Task: estimate the r²SCAN result for CoZr7O16 [P1].
Answer: unit cell volume (24 atoms) 276.2 Å³ and volume per atom 11.51 Å³

Q: What does r²SCAN give for LiSc4O5 [I4/m]?
A: The volume of the unit cell (20 atoms) is 209.8 Å³.

Q: What does MACE-MPA-0 (machine-learned potential) give for Cu4HgO5 [I4/m]?
A: The cell volume V (Z = 2) is 214.4 Å³.

Task: estimate the TPSS result for thortveitite-type Y2Si2O7.
Answer: unit-cell volume (22 atoms) 290.8 Å³

Q: What does HISS give for Ag2Au6GaSb [C2]?
A: The volume of the conventional unit cell (20 atoms) is 362.1 Å³.

Task: estimate the GGA-PBEsol result for LuZrTaO6 [P42nm].
Answer: unit-cell volume (Z = 2) 228.0 Å³

Q: What does r2SCAN+SOC give for MoAlB MAB phase?
A: The unit cell volume (12 atoms) is 138.7 Å³.

Task: estimate the GGA-PBEsol result for K2LiNbO4 [I-4].
Answer: conventional cell volume 258.5 Å³ and number of formula units Z 2

Task: estimate the r2SCAN+D3(BJ) result for SbOI3 [C2/m].
Answer: conventional cell volume 629.7 Å³, number of formula units Z 4 and volume per atom 31.48 Å³

Task: estimate the r²SCAN result for Ca2Cu2Ga [Immm].
Answer: cell volume V (10 atoms) 204.9 Å³

Q: What does r²SCAN give for Ta6CrRu5 [Cmmm]?
A: The cell volume V (24 atoms) is 372.2 Å³ and the volume per atom is 15.51 Å³.

Q: What does GGA-PBE give for HfSiO [P4/nmm]?
A: The unit cell volume is 78.34 Å³ and the number of formula units Z is 2.

Q: What does PET-OMAD-S+D3(BJ) (machine-learned potential) give for Sb2Se3 [Pnma]?
A: The volume of the conventional unit cell is 491.5 Å³, the number of formula units Z is 4 and the volume per atom is 24.57 Å³.

Q: What does r²SCAN give for Cu2Pd3Se4 [P21]?
A: The unit cell volume (Z = 2) is 334.8 Å³ and the volume per atom is 18.60 Å³.

Q: What does GGA-PBEsol give for As2Te5 [Fdd2]?
A: The volume of the conventional unit cell is 2078 Å³ and the number of atoms in the cell is 56.

Q: What does PET-OMat-S (machine-learned potential) give for BaIn3Sb [I4mm] (remark: doubtful: it relaxed to a cell whose proportions differ from the given one's by over 8%)?
A: The cell volume is 337.8 Å³ and the number of atoms in the cell is 10.

Task: estimate the SevenNet-l3i5 (machine-learned potential) result for KNaRb2Se2 [P4mm].
Answer: unit cell volume 222.1 Å³ and number of formula units Z 1

Task: estimate the GGA-PBEsol result for La2Pd2PBiO2 [P4mm].
Answer: conventional cell volume (8 atoms) 152.5 Å³

Q: What does r²SCAN give for Pt3Ga [Fmmm]?
A: The unit-cell volume (Z = 4) is 241.1 Å³.

Q: What does r2SCAN+rVV10 give for Sc7Hg2Te2 [Imm2]?
A: The cell volume V (22 atoms) is 518.5 Å³.

Q: What does PET-MAD-S 1.6 (machine-learned potential) give for SrZnF4 [Cmcm]?
A: The cell volume (Z = 4) is 336.7 Å³.

Task: estimate the GGA-PBEsol result for AuBi3 [P4/mmm].
Answer: cell volume V (Z = 1) 120.5 Å³ and volume per atom 30.14 Å³

Task: estimate the HSE result for Ag3Sb11 [Cm].
Answer: unit cell volume 950.6 Å³ and number of formula units Z 2

Task: estimate the GGA-PBEsol result for MgSn3Se3Te [Pmm2].
Answer: unit cell volume 210.5 Å³ and number of atoms in the cell 8

Q: What does OFR2 give for Sc2O [I41/amd]?
A: The cell volume (12 atoms) is 183.8 Å³.

Task: estimate the GGA-PBEsol result for TiMo8 [C2/m].
Answer: unit cell volume 275.2 Å³ and number of formula units Z 2

Task: estimate the r2SCAN+rVV10 result for hexagonal Na3P [P63/mmc].
Answer: volume of the unit cell 182.7 Å³, number of formula units Z 2 and volume per atom 22.84 Å³

Task: estimate the r²SCAN result for WCr [Imma].
Answer: unit-cell volume 111.5 Å³ and number of atoms in the cell 8

Q: What does PET-OMat-S (machine-learned potential) give for BeTe [Fm-3m]?
A: The unit-cell volume is 154.2 Å³ and the number of atoms in the cell is 8.

Task: estimate the vdW-DF3-opt2 result for Cs2NaP [P63/mmc].
Answer: unit cell volume 298.2 Å³ and number of formula units Z 2

Q: What does LDA give for ScInS2 [R-3m]?
A: The volume of the conventional unit cell (hexagonal axes, 12 atoms) is 249.5 Å³.

Task: estimate the GGA-PBEsol result for zinc-blende MgSe.
Answer: unit-cell volume 209.2 Å³, number of formula units Z 4 and volume per atom 26.15 Å³